Task: estimate the DFT-PBEsol result for Co9AgCu2 in P-1 (-0.5% biaxial strain in the (001) plane).
Answer: longest Ag bond length in the first coordination shell 2.579 Å and (001) out-of-plane strain 0.614 %